Computed values

In2ZnSr3 [Cmmm] | r2SCAN | elastic constant (C11) 60.5 GPa | elastic constant (C12) 5.7 GPa | elastic constant (C13) 21.5 GPa | elastic constant (C22) 62.9 GPa | elastic constant (C23) 20.4 GPa | elastic constant (C33) 46.4 GPa
NaCl-type LaN | r2SCAN | energy above hull 12 meV/atom | cohesive energy 5.88 eV/atom | density 6.80 g/cm³ [measured: cohesive energy 1205 kJ/mol (heats of formation), density 6.73 g/cm³ (cubic, 298 K)]